First-principles data

1. GeInTe3 in R-3: PBEsol, of the electrons alone, at long wavelengths optical refractive index 4.036, birefringence 0.637
2. Li2B4O7 in I41cd: DFT (PBE) (remark: of the electrons alone, at long wavelengths) optical refractive index 1.59, birefringence 0.0566 [measured: refractive index 1.605 (diomignite, at 589 nm, in the basal plane), size of the birefringence 0.055 (at 1014 nm)]
3. olivine-type Al2BeO4: DFT (PBE) (remark: of the electrons alone, at long wavelengths) optical refractive index 1.78, birefringence 0.00939 [measured: refractive index 1.745 (chrysoberyl, at 589 nm), size of the birefringence 0.009 (chrysoberyl, single crystal, at 589 nm)]